Computed values

O₄SnZr (space group Cmmm) by r²SCAN -> lattice thermal conductivity along the most conductive direction at 300 K (BTE, r2SCAN) 39.20 W/(m·K), increase in κL from natural abundance to isotopically pure at 300 K in r2SCAN 2.85 %
OSeTi (space group P2₁3) by r²SCAN -> lattice thermal conductivity along the most conductive direction at 300 K (BTE, r2SCAN) 7.84 W/(m·K)
ordered CsCdIn₀.₅Al₀.₅Te₃ (space group C2/c), temperature: 300 by r²SCAN -> lattice thermal conductivity along the most conductive direction at 300 K (BTE, r2SCAN) 0.33 W/(m·K), κL (avg., isotopically pure, 300 K, r2SCAN-BTE) 0.28 W/(m·K), proportion of heat-carrying phonon scattering due to four-phonon interactions in an r2SCAN BTE calculation at 300 K 26.6 %, thermal-conductivity-weighted median phonon mean free path at 300 K from r2SCAN BTE calculations 4.0 nm, BTE-calculated LTC along the a axis at 300 K using r2SCAN 0.33 W/(m·K), b-axis lattice thermal conductivity at 300 K from the Boltzmann transport equation with r2SCAN 0.33 W/(m·K)
AuCu₂Se₄V (space group P3₁), temperature: 300 by r²SCAN -> lattice thermal conductivity along the most conductive direction at 300 K (BTE, r2SCAN) 1.16 W/(m·K), κL (avg., isotopically pure, 300 K, r2SCAN-BTE) 1.12 W/(m·K), proportion of heat-carrying phonon scattering due to four-phonon interactions in an r2SCAN BTE calculation at 300 K 21.9 %, thermal-conductivity-weighted median phonon mean free path at 300 K from r2SCAN BTE calculations 114.8 nm, BTE-calculated LTC along the a axis at 300 K using r2SCAN 1.09 W/(m·K), b-axis lattice thermal conductivity at 300 K from the Boltzmann transport equation with r2SCAN 1.09 W/(m·K)
BrCs₃S₄SiSr (space group P2₁/c), temperature: 300 by r²SCAN -> lattice thermal conductivity along the most conductive direction at 300 K (BTE, r2SCAN) 0.26 W/(m·K), κL (avg., isotopically pure, 300 K, r2SCAN-BTE) 0.23 W/(m·K), proportion of heat-carrying phonon scattering due to four-phonon interactions in an r2SCAN BTE calculation at 300 K 23.2 %, thermal-conductivity-weighted median phonon mean free path at 300 K from r2SCAN BTE calculations 1.6 nm, BTE-calculated LTC along the a axis at 300 K using r2SCAN 0.17 W/(m·K), b-axis lattice thermal conductivity at 300 K from the Boltzmann transport equation with r2SCAN 0.24 W/(m·K)